Calculated properties

OsRb3Se4 (I4/mmm) was studied in DFT (PBEsol) (remark: another spin order may be lower), where its total magnetic moment equals 1.00 μB per formula unit.

La2RuI2 (P-3m1) was studied in r2SCAN+rVV10, where its total magnetic moment equals 0.00 μB per formula unit.

Pb7Bi4Te13 (P-1) was studied in r2SCAN+rVV10, where its total magnetic moment equals 0.00 μB per formula unit.

Within r2SCANh, chromium germanium carbide MAX phase (P63/mmc) (remark: in its own antiferromagnetic order) is found to have a total magnetic moment of 0.00 μB per formula unit.

Within DFT (r2SCAN), Rh4Mg3As (P4/mmm) is found to have a total magnetic moment of 0.00 μB per formula unit.

Within DFT (r2SCAN), NiPtFeMn (Pmm2) is found to have a total magnetic moment of 0.00 μB per formula unit.

WY6O12 (R-3) was studied in hybrid DFT (HSE06), where its total magnetic moment equals 0.00 μB per formula unit.

GaCoNi2 (I4/mmm) was studied in DFT (r2SCAN), where its total magnetic moment equals 2.23 μB per formula unit.